{"formula": "DyCu2Ge2", "sg": "I4/mmm", "xc": "DFT (r2SCAN)", "interband ε2 (0.5 eV)": 24, "interband ε2 (0.75 eV)": 23, "interband ε2 (1 eV)": 28, "interband ε2 (1.25 eV)": 27, "interband ε2 (1.5 eV)": 28, "interband ε2 (2 eV)": 15}
{"formula": "a-Si₁₇.₃Mg₁₆.₄Sr₁₀.₆O₄₄N₁₁.₇", "xc": "DFT (r2SCAN)", "remark": "a learned potential made the glass", "formation energy [eV/atom]": -2.609}
{"formula": "LiCa₂Mn₂P₃", "sg": "P6₃/mmc", "xc": "DFT (r2SCAN)", "magnetic moment [μB per atom]": 0.00}
{"formula": "Sr₂Ir₃As₄", "sg": "Fmmm", "xc": "DFT (r2SCAN)", "unscreened plasma energy of free electrons [eV]": 2.13, "least unscreened plasma energy over polarisations [eV]": 1.93, "lowest plasmon [eV]": 16.77, "sunlight absorbed by an opaque piece [%]": 59, "daylight through a 10 nm film [%]": 28, "width of hyperbolic range [eV]": 0.00}